| Crystal | Space group | System | Theory | Mean of the two principal surface stresses (tension positive) [N/m] |
|---|---|---|---|---|
| L12 Mg3In | Pm-3m | (110) facet, terminated by half a plane of Mg, with MgIn beneath | r²SCAN | 0.7 |
| YI3 | R-3 | (10-17) surface, ending in I over I and Y | r2SCAN+rVV10 | 0.0 |
| LaNiGe2 | Cmcm | (010) facet, Ge-terminated, with La beneath | r²SCAN | 0.2 |
| ScRhAu2 | P4/mmm | (100) facet, terminated by half a plane of RhAu, with ScAu beneath | r²SCAN | 1.1 |
| C18H20N4NiO6 | P-1 | (1-10) facet, terminated by H (out of H2O), with H, half a plane of C, C, H (out of CH), C, H, C (out of CH), H, half a plane of C, CO, H, HO (out of H2O) and N beneath | r2SCAN+rVV10 | 0.1 |
| W3Si4 | I4/mmm | (101) surface, ending in Si over W, Si, W, Si and W | r²SCAN | 2.8 |
| B33 TiNi | Cmcm | (001) surface, ending in TiNi over TiNi | r²SCAN | 1.3 |
| modderite (cobalt arsenide) | - | (011) facet, As-terminated, with Co beneath | r²SCAN | 2.2 |
| Sc9Mg3O2 | P-3m1 | (10-10) facet, terminated by half a plane of Sc, with ScMgO, 2 Sc and ScMg beneath | r²SCAN | 0.2 |
| LaY2Ni9 | R-3m | (0001) facet, terminated by half a plane of Ni, with Y beneath | r²SCAN | 3.4 |
| Ca3Au3In | Pnma | (101) surface, ending in 2 Au over Au | r²SCAN | 0.2 |
| CdZnSe2 | R3m | (11-20) facet, CdZnSe2-terminated, with CdZnSe2 beneath | r2SCAN+rVV10 | 0.5 |
| zirconium selenite (Zr(SeO3)2) | P21/c | (010) facet, O-terminated, with O beneath | r²SCAN | -0.1 |
| C28H22CuN8O6 | P-1 | (010) facet, H-terminated, with O (out of CHO), H, half a plane of H, H, 2 N, C, CH (out of CHO) and O beneath | r2SCAN+rVV10 | 0.2 |
| zinc phosphorus trisulfide (Zn2P2S6) | C2/m | (010) facet, ZnS2-terminated, with P2S2 beneath | r2SCAN+rVV10 | 0.2 |
| full-Heusler Fe2VGa | - | (100) facet, terminated by half a plane of Fe, with VGa beneath | r²SCAN | 2.0 |